Calculated properties

LiNbO$_3$ (space group C2/m) by r2SCAN meta-GGA => unit cell volume (20 atoms) 241.4 Å³
InVSe$_2$ (space group P$\bar{6}$m2) by MACE-MPA-0 (machine-learned potential) => unit cell volume 90.93 Å³, number of formula units Z 1